r²SCAN predicts that MgPtSc2O6 in R-3, No. 148 has an energy separation between the two highest valence bands of 0.57 eV.

r2SCAN+rVV10 gives Al2SbTe4 in P4/nnc an energy separation between the two highest valence bands of 0.00 eV.